Calculated properties

r²SCAN+rVV10, harmonic predicts that K2LiCuTe2 in P-4m2 (element: Cu) has a 1D u_rms(Cu) at 298 K (r2SCAN) of 0.164 Å.